Within r²SCAN, harmonic, at constant volume, Sc2Te (Pnma) is found to have a harmonic phonon specific heat Cph at 298 K using the r2SCAN functional of 70.8 J/(mol K).

Al15Co16B (#225) (element: B) was studied in r²SCAN, harmonic, at constant volume, where its harmonic phonon specific heat Cph at 298 K using the r2SCAN functional equals 678 J/(mol K).